DFT results

CP2Ta4 (P-62m, no. 189) by r²SCAN → imaginary part of the interband dielectric function at 0.5 eV 89, imaginary part of the interband dielectric function at 0.75 eV 60, imaginary part of the interband dielectric function at 1 eV 37, imaginary part of the interband dielectric function at 1.25 eV 27, imaginary part of the interband dielectric function at 1.5 eV 24, imaginary part of the interband dielectric function at 2 eV 22
AgAlMgSc (F-43m, no. 216) by r²SCAN → imaginary part of the interband dielectric function at 3 eV 13, imaginary part of the interband dielectric function at 5 eV 8.1
Ga10PtY2 (I4/mmm, no. 139) by r²SCAN → imaginary part of the interband dielectric function at 3 eV 20, imaginary part of the interband dielectric function at 5 eV 6.9
Ca4LaAg5 (P4/mmm) by r²SCAN → imaginary part of the interband dielectric function at 0.5 eV 77, imaginary part of the interband dielectric function at 0.75 eV 31, imaginary part of the interband dielectric function at 1 eV 14, imaginary part of the interband dielectric function at 1.25 eV 9.4, imaginary part of the interband dielectric function at 1.5 eV 8.5, imaginary part of the interband dielectric function at 2 eV 9.0
Bi5Se8 (F-43m, no. 216) by r2SCAN+rVV10 → imaginary part of the interband dielectric function at 3 eV 20, imaginary part of the interband dielectric function at 5 eV 11
Ir3LaSn2 (P6/mmm, no. 191) by r²SCAN → imaginary part of the interband dielectric function at 3 eV 13, imaginary part of the interband dielectric function at 5 eV 8.6
CaIrZnIn (Cmc21) by r²SCAN → imaginary part of the interband dielectric function at 0.5 eV 65, imaginary part of the interband dielectric function at 0.75 eV 49, imaginary part of the interband dielectric function at 1 eV 32, imaginary part of the interband dielectric function at 1.25 eV 25, imaginary part of the interband dielectric function at 1.5 eV 24, imaginary part of the interband dielectric function at 2 eV 16
LaPdZn2Al (Imm2) by r²SCAN → imaginary part of the interband dielectric function at 3 eV 6.8, imaginary part of the interband dielectric function at 5 eV 6.2
AuBa2Pd6Sb (C2/m, no. 12) by r²SCAN → imaginary part of the interband dielectric function at 3 eV 10, imaginary part of the interband dielectric function at 5 eV 4.1
TaPt3Zn2 (P4/mmm) by r²SCAN → imaginary part of the interband dielectric function at 0.5 eV 43, imaginary part of the interband dielectric function at 0.75 eV 36, imaginary part of the interband dielectric function at 1 eV 35, imaginary part of the interband dielectric function at 1.25 eV 29, imaginary part of the interband dielectric function at 1.5 eV 29, imaginary part of the interband dielectric function at 2 eV 23
Hf4ZnC2Bi (P-6m2) by r²SCAN → imaginary part of the interband dielectric function at 3 eV 9.5, imaginary part of the interband dielectric function at 5 eV 11
AsMg3Pd4 (R-3m, no. 166) by r²SCAN → imaginary part of the interband dielectric function at 3 eV 11, imaginary part of the interband dielectric function at 5 eV 6.7